{"compound": "La2ZrSn2", "space_group": "Immm", "method": "r²SCAN", "ρ [g/cm3]": 6.587, "average distance from each atom to its closest neighbor [Å]": 3.123, "unit-cell edge length a [Å]": 4.550, "length of lattice vector b [Å]": 6.663, "lattice constant c [Å]": 10.08, "average of the 4 shortest interatomic distances from the Zr site [Å]": 2.927}